Computed values

Hf2TiPd4As4 (space group Pm) / r²SCAN + spin-orbit coupling (remark: The undoped crystal's own electrons and holes change the coefficient by 10 μV/K or more up to 10²⁰ per cm³ at 300 K, up to 10²¹ at 600 K and up to 10²¹ at 900 K, and the second set's often at heavier doping and lower temperature too. Those values hang on the overlap, and on giving electrons and holes the same relaxation time. r2SCAN can close a real gap. HSE06 gives these bands no gap) / undoped conductivity σ divided by scattering time τ at 300 K: 11 ×10¹⁸ per Ω m s / undoped conductivity σ divided by scattering time τ at 600 K: 14 ×10¹⁸ per Ω m s / undoped conductivity σ divided by scattering time τ at 900 K: 18 ×10¹⁸ per Ω m s
half-Heusler HfRhSb / HSE06 + spin-orbit coupling / undoped conductivity σ divided by scattering time τ at 900 K: 0.0025 ×10¹⁸ per Ω m s
Ba3ZnON2 (space group P4/mmm) / HSE06 + spin-orbit coupling / intrinsic electrical conductivity in the a direction divided by the relaxation time at 600 K: 5.2e-05 ×10¹⁸ per Ω m s / intrinsic electrical conductivity in the a direction divided by the relaxation time at 900 K: 0.0058 ×10¹⁸ per Ω m s / undoped electrical conductivity over relaxation time along the c axis at 600 K: 7.6e-05 ×10¹⁸ per Ω m s / undoped electrical conductivity over relaxation time along the c axis at 900 K: 0.0079 ×10¹⁸ per Ω m s
Ca₂ZnN₂ (space group I4/mmm) / HSE06 + spin-orbit coupling / intrinsic electrical conductivity in the a direction divided by the relaxation time at 900 K: 0.00098 ×10¹⁸ per Ω m s / undoped electrical conductivity over relaxation time along the c axis at 900 K: 7.9e-05 ×10¹⁸ per Ω m s